Task: estimate the r2SCAN result for SmCuPb [Cmc21].
Answer: calculated electronic band gap 0.00 eV

Task: estimate the r2SCAN result for V5B2Sb [I4/mcm].
Answer: magnitude of the V spin magnetic moment with spin-orbit coupling 0.15 μB